Calculated properties

triclinic HgAg2GeTeSSe2 (P1, No. 1) was studied in PET-OMat-S+D3(BJ) (machine-learned potential), where its volume of the conventional unit cell equals 210.2 Å³, its number of formula units Z equals 1 and its volume per atom equals 26.27 Å³. Within DFT-PBEsol, Ba4Zn (I4/m) is found to have a volume of the conventional unit cell (Z = 2) of 460.9 Å³. hexagonal Fe5Ti2 (P6/mmm, No. 191) was studied in DFT (r2SCAN), where its volume of the conventional unit cell equals 92.19 Å³ and its number of atoms in the cell equals 7. Within PET-OMat-S (machine-learned potential), hexagonal Ru6ZrGe3Si3 (P-6m2, No. 187) is found to have a volume of the conventional unit cell of 198.1 Å³ and a number of atoms in the cell of 13. rhombohedral Ga3WHf2 (R-3m, No. 166) was studied in r2SCAN+SOC, where its volume of the conventional unit cell (hexagonal axes, 18 atoms) equals 305.9 Å³. Within DFT (r2SCAN), cubic perovskite CaCsBr3 is found to have a volume of the conventional unit cell of 186.4 Å³ and a number of atoms in the cell of 5. trigonal MgCd2S2Te (P3m1, No. 156) was studied in PET-OMat-S (machine-learned potential), where its volume of the conventional unit cell equals 170.2 Å³, its number of formula units Z equals 1 and its volume per atom equals 28.36 Å³. TaTiC2 (P-6m2) was studied in SOGGA, where its volume of the conventional unit cell equals 127.4 Å³ and its number of atoms in the cell equals 12.